First-principles data

crystal & symmetry & system & theory & remark & result \\
\hline
hexagonal Nd$_{5}$Si$_{3}$C & P6$_{3}$/mcm, hexagonal & - & r2SCAN meta-GGA & - & free-carrier plasma energy without interband screening 1.64 eV; minimum Drude plasma frequency over polarization directions 1.00 eV; lowest bulk plasmon energy 13.70 eV; solar absorptance of an opaque sample 54 %; visible light transmission (VLT) through a 10 nm film 30 %; hyperbolic bandwidth 0.00 eV \\
weberite-type Nd$_{3}$NbO$_{7}$ & Pnma, No. 62 & at 600 kelvin & r2SCAN meta-GGA & - & lattice thermal conductivity along the a axis within a single 100 nm grain 1.8 W/(m K); grain-interior phonon thermal conductivity parallel to b at 100 nm grain size 1.5 W/(m K); lattice thermal conductivity along the c axis within a single 100 nm grain 1.4 W/(m K) \\
trigonal Cd$_{2}$SrSb$_{2}$ & P$\bar{3}$m1, trigonal & mobile holes (h⁺) & r²SCAN + spin-orbit coupling & The undoped crystal's own electrons and holes change the coefficient by 10 μV/K or more up to 10¹⁸ per cm³ at 300 K, up to 10¹⁹ at 600 K and up to 10¹⁹ at 900 K, and the second set's often at heavier doping and lower temperature too. Those values, of which some even have their sign reversed, hang on the gap, and on giving electrons and holes the same relaxation time. r2SCAN usually makes a gap too narrow. HSE06 gives these bands a gap of 0.40 eV & peak τ-scaled power factor σS²/τ at 300 K 4.6 ×10¹⁰ W/(m K² s); peak τ-scaled power factor σS²/τ at 600 K 13 ×10¹⁰ W/(m K² s); peak τ-scaled power factor σS²/τ at 900 K 23 ×10¹⁰ W/(m K² s) \\
tetragonal CuZnCa & P4/nmm, tetragonal & - & DFT (PBEsol) & - & ΔE$_{f}$ -0.16 eV per atom \\
triclinic CrZnBi$_{2}$O$_{6}$ & P1, triclinic & - & r²SCAN+U & - & per-atom electron population of the occupied Bi(6s) states 1.8; occupied Bi 6s band centre relative to the VBM -8.85 eV; per-atom electron population of the occupied Bi(6p) states 1.4; occupied Bi 6p band centre relative to the VBM -4.08 eV; per-atom electron population of the occupied Zn(3d) states 9.9; occupied Zn 3d band centre relative to the VBM -5.22 eV \\
cubic BAs & F$\bar{4}$3m, cubic & C$_{As}$-Si$_{As}$ associate & r2SCAN meta-GGA & - & E$_{rel}$ (lowest found at r = 4.78 Å, q = -2, zero at the nearest pair) -0.17 eV \\
CdPa2O6 & Immm & - & r2SCAN meta-GGA & - & m$_{e}$* 2.90 m0 \\
orthorhombic Ni$_{2}$Pt$_{5}$Si & Pbam, orthorhombic & - & r2SCAN meta-GGA & - & unit-cell edge length a 5.359 angstrom; cell length b 10.41 angstrom; lattice parameter c 3.976 angstrom \\
monoclinic Cu$_{2}$SiS$_{3}$ & Cc, monoclinic & gap: HSE06, wavelength: 237, period: 100, width: 30, height: 150 & Meep, on r²SCAN with the gap of HSE06 & - & wire grid polarizer contrast ratio at 237 nm 49.8 dB; WGP transmittance at 237 nm 38 % \\
monoclinic VThO$_{4}$Cl & C2/m, monoclinic & - & r2SCAN meta-GGA & - & E$_{g}$ (r2SCAN, no SOC) 3.08 eV \\
monoclinic C$_{2}$HgN$_{2}$Se$_{2}$ & P2$_{1}$/c, monoclinic & - & rVV10 & - & calculated band gap 1.87 eV \\
Pr3SbO7 & Cmcm & - & r2SCAN meta-GGA & has imaginary modes & most negative phonon frequency -37 cm⁻¹; frequency of the highest phonon mode 741 cm⁻¹ \\
orthorhombic AlPt$_{5}$Pd$_{2}$ & Pbam, orthorhombic & - & r2SCAN meta-GGA & - & ΔE$_{f}$ -0.37 eV per atom \\
RbK3Na2I6 & C2/m & - & r²SCAN+rVV10 & - & ΔE$_{f}$ -1.60 eV per atom \\
tetragonal VYO$_{4}$ & I4$_{1}$/amd, tetragonal & temperature: 600 & Boltzmann equation in the hybrid HSE06 & - & direction-averaged lattice thermal conductivity κ$_{lat}$ at 600 K from the HSE06 phonon BTE 4.55 W/(m K); smallest eigenvalue of κ$_{lat}$ (HSE06, phonon BTE, T = 600 K) 3.92 W/(m K); highest-to-lowest directional ratio of lattice thermal conductivity κ$_{l}$ at 600 K obtained by solving the BTE with HSE06 1.48; HSE06 mean relative line width of the phonon modes at 600 K from the Peierls-Boltzmann equation 3.99 %; coherence fraction κ$_{C}$/κ$_{L}$ at 600 K (HSE06, BTE) 13.50 % \\
Br5 Li1 Th1 & C2/c & - & r²SCAN+rVV10 & - & energy above the convex hull 99 meV per atom; cohesive energy per atom 4.01 eV per atom; mass density 4.23 g/cc; SOC-corrected formation energy -1.807 eV per atom \\
tetragonal Pt$_{2}$FeTa & I4/mmm, tetragonal & - & r2SCAN meta-GGA & - & largest atomic magnetic moment 2.90 μ_B; J$_{s}$ 0.51 T; absolute DOS spin polarization at E$_{F}$ 43 %; magnetic energy difference ΔE = E$_{other}$ − E$_{FM}$ (lowest-energy other order) 132.4 meV per magnetic atom \\
Sc4ZnC2Bi & P-6m2 & - & r2SCAN meta-GGA & - & 11 component of the elastic stiffness tensor in Voigt notation 186 GPa; 12 component of the elastic stiffness tensor in Voigt notation 62.7 GPa; 13 component of the elastic stiffness tensor in Voigt notation 51.2 GPa; 33 component of the elastic stiffness tensor in Voigt notation 125 GPa; 44 component of the elastic stiffness tensor in Voigt notation 40.7 GPa \\
K2U3O8(IO3)4 & P-1 & (010) surface, ending in O over O and K & r2SCAN meta-GGA & - & outward displacement of the outermost O atoms relative to the slab centre 0.02 angstrom \\
monoclinic Np$_{2}$InTl$_{3}$S$_{6}$ & C2/m, monoclinic & - & r²SCAN+rVV10 & - & Fermi-level DOS projected onto S 3p orbitals (per eV per S atom) 0.012 \\
triclinic Al$_{2}$InB$_{2}$As$_{5}$ & P1, triclinic & P1 order with 63% unlike pairs & r2SCAN meta-GGA & - & mean atomic volume 19.8 Å³/atom \\
orthorhombic Sn$_{3}$Cd$_{3}$Cu$_{2}$Rb$_{10}$Sb$_{2}$ & Cmcm, orthorhombic & - & HSE06 hybrid DFT & - & calculated E$_{g}$^dir 0.55 eV; calculated E$_{g}$^SOC 0.55 eV \\
monoclinic RhSr$_{2}$H$_{7}$ & C2/c, monoclinic & - & r2SCAN meta-GGA & - & mean atomic volume 12.0 Å³/atom \\
monoclinic AlIn$_{15}$Ir$_{32}$B$_{32}$ & C2/m, monoclinic & - & r2SCAN meta-GGA & - & mass density 13.65 g/cc; E$_{hull}$ (compound itself excluded from the hull) 23 meV per atom; cohesive energy per atom 6.04 eV per atom; DOS at E$_{F}$ 0.34 per eV per atom \\